Computed values

Task: estimate the a learned potential, harmonic, on a structure that the potential relaxed and DFT didn't result for GaAlTiO5 (space group Amm2).
Answer: upper-to-lower edge frequency ratio of the lowest phonon band gap (machine-learning potential, 1 if no gap) 1.02, zero-point energy from a machine-learned potential 79.7 meV/atom and vibrational contribution to the entropy at T = 298 K (ML potential) 119.2 J/(mol K)